When Cs2AgYI6 [Fm-3m, #225] is calculated with r²SCAN + spin-orbit coupling, the SOC-induced valence-band spin splitting is 0.00 meV, the valence-band linear Rashba/Dresselhaus spin-splitting coefficient is 0.00 eV Å, the SOC-induced conduction-band spin splitting is 0.00 meV and the conduction-band spin-splitting constant α is 0.00 eV Å.

We ran r²SCAN + spin-orbit coupling on TlAgThSe3 [Cmcm, #63] and found that its SOC-induced valence-band spin splitting is 0.00 meV, its valence-band linear Rashba/Dresselhaus spin-splitting coefficient is 0.00 eV Å, its SOC-induced conduction-band spin splitting is 0.00 meV and its conduction-band spin-splitting constant α is 0.00 eV Å.

We ran r²SCAN + spin-orbit coupling on rhombohedral BaTiO3 [R3m] and found that its SOC-induced valence-band spin splitting is 1 meV, its valence-band linear Rashba/Dresselhaus spin-splitting coefficient is 0.05 eV Å and its SOC-induced conduction-band spin splitting is 0.00 meV.

When Zr5Ti7O24 [Pc, #7] is calculated with r²SCAN + spin-orbit coupling, the SOC-induced valence-band spin splitting is 0.00 meV and the SOC-induced conduction-band spin splitting is 0.00 meV.

When C13H10F3N3O2 [P-1, #2] is calculated with r²SCAN + spin-orbit coupling, the SOC-induced valence-band spin splitting is 0.00 meV, the valence-band linear Rashba/Dresselhaus spin-splitting coefficient is 0.00 eV Å, the SOC-induced conduction-band spin splitting is 0.00 meV and the conduction-band spin-splitting constant α is 0.00 eV Å.

We ran r²SCAN + spin-orbit coupling on K2CeO3 [C2/m, #12] and found that its SOC-induced valence-band spin splitting is 0.00 meV, its valence-band linear Rashba/Dresselhaus spin-splitting coefficient is 0.00 eV Å, its SOC-induced conduction-band spin splitting is 0.00 meV and its conduction-band spin-splitting constant α is 0.00 eV Å.

When Ra2ScTaO6 [Fm-3m] is calculated with r²SCAN + spin-orbit coupling, the SOC-induced valence-band spin splitting is 0.00 meV, the valence-band linear Rashba/Dresselhaus spin-splitting coefficient is 0.00 eV Å, the conduction-band spin-orbit splitting Δ_SO is 0.18 eV, the SOC-induced conduction-band spin splitting is 0.00 meV and the conduction-band spin-splitting constant α is 0.00 eV Å.

We ran r²SCAN + spin-orbit coupling on Ba2PdTiO6 [Fm-3m, #225] and found that its SOC-induced valence-band spin splitting is 0.00 meV, its valence-band linear Rashba/Dresselhaus spin-splitting coefficient is 0.00 eV Å, its SOC-induced conduction-band spin splitting is 0.00 meV and its conduction-band spin-splitting constant α is 0.00 eV Å.

We ran r²SCAN + spin-orbit coupling on C12H18N4O6 [P21/c] and found that its SOC-induced valence-band spin splitting is 0.00 meV, its valence-band linear Rashba/Dresselhaus spin-splitting coefficient is 0.00 eV Å, its SOC-induced conduction-band spin splitting is 0.00 meV and its conduction-band spin-splitting constant α is 0.00 eV Å.

When YZnPO [P4/nmm, #129] is calculated with r²SCAN + spin-orbit coupling, the SOC-induced valence-band spin splitting is 0.00 meV, the valence-band linear Rashba/Dresselhaus spin-splitting coefficient is 0.00 eV Å, the SOC-induced conduction-band spin splitting is 0.00 meV and the conduction-band spin-splitting constant α is 0.00 eV Å.

When Cs2Cu2ZrSe4 [C222] is calculated with r²SCAN + spin-orbit coupling, the SOC-induced valence-band spin splitting is 43 meV, the SOC-induced conduction-band spin splitting is 0.00 meV and the conduction-band spin-splitting constant α is 0.08 eV Å.

When Ca2NiH4 [C2/c, #15] is calculated with r²SCAN + spin-orbit coupling, the SOC-induced valence-band spin splitting is 0.00 meV, the valence-band linear Rashba/Dresselhaus spin-splitting coefficient is 0.00 eV Å, the SOC-induced conduction-band spin splitting is 0.00 meV and the conduction-band spin-splitting constant α is 0.00 eV Å.

When C13H8BrNOS [P21, #4] is calculated with r²SCAN + spin-orbit coupling, the SOC-induced valence-band spin splitting is 0.00 meV and the SOC-induced conduction-band spin splitting is 0.00 meV.

We ran r²SCAN + spin-orbit coupling on Ca2Ge(PO4)2·2H2O [P-1, #2] and found that its SOC-induced valence-band spin splitting is 0.00 meV, its valence-band linear Rashba/Dresselhaus spin-splitting coefficient is 0.00 eV Å, its SOC-induced conduction-band spin splitting is 0.00 meV and its conduction-band spin-splitting constant α is 0.00 eV Å.

We ran r²SCAN + spin-orbit coupling on C12H7Br2N [P21, #4] and found that its SOC-induced valence-band spin splitting is 3 meV and its SOC-induced conduction-band spin splitting is 0.00 meV.

When Cs2HfI2Br4 [I4/mmm, #139] is calculated with r²SCAN + spin-orbit coupling, the SOC-induced valence-band spin splitting is 0.00 meV, the valence-band linear Rashba/Dresselhaus spin-splitting coefficient is 0.00 eV Å, the SOC-induced conduction-band spin splitting is 0.00 meV and the conduction-band spin-splitting constant α is 0.00 eV Å.

When C11H11Br2NO5 [P-1, #2] is calculated with r²SCAN + spin-orbit coupling, the SOC-induced valence-band spin splitting is 0.00 meV, the valence-band linear Rashba/Dresselhaus spin-splitting coefficient is 0.00 eV Å, the SOC-induced conduction-band spin splitting is 0.00 meV and the conduction-band spin-splitting constant α is 0.00 eV Å.

When SbSeCl [Pnma, #62] is calculated with r²SCAN + spin-orbit coupling, the SOC-induced valence-band spin splitting is 0.00 meV, the valence-band linear Rashba/Dresselhaus spin-splitting coefficient is 0.00 eV Å, the SOC-induced conduction-band spin splitting is 0.00 meV and the conduction-band spin-splitting constant α is 0.00 eV Å.

When CaSnI [R-3m] is calculated with r²SCAN + spin-orbit coupling, the SOC-induced valence-band spin splitting is 0.00 meV, the valence-band linear Rashba/Dresselhaus spin-splitting coefficient is 0.00 eV Å, the SOC-induced conduction-band spin splitting is 0.00 meV and the conduction-band spin-splitting constant α is 0.00 eV Å.

When FrMgSb [P4/nmm, #129] is calculated with r²SCAN + spin-orbit coupling, the SOC-induced valence-band spin splitting is 0.00 meV, the valence-band linear Rashba/Dresselhaus spin-splitting coefficient is 0.00 eV Å, the SOC-induced conduction-band spin splitting is 0.00 meV and the conduction-band spin-splitting constant α is 0.00 eV Å.

When RbLaSiSe4 [P21, #4] is calculated with r²SCAN + spin-orbit coupling, the SOC-induced valence-band spin splitting is 8 meV, the valence-band linear Rashba/Dresselhaus spin-splitting coefficient is 0.11 eV Å and the SOC-induced conduction-band spin splitting is 3 meV.

We ran r²SCAN + spin-orbit coupling on ZnAl2GeN4 [I-42m, #121] and found that its SOC-induced valence-band spin splitting is 0.00 meV and its SOC-induced conduction-band spin splitting is 0.00 meV.

When BaHgOsO6 [C2, #5] is calculated with r²SCAN + spin-orbit coupling, the SOC-induced valence-band spin splitting is 31 meV and the SOC-induced conduction-band spin splitting is 100 meV.

When MgBeS2 [P-4m2] is calculated with r²SCAN + spin-orbit coupling, the SOC-induced valence-band spin splitting is 0.00 meV and the SOC-induced conduction-band spin splitting is 0.00 meV.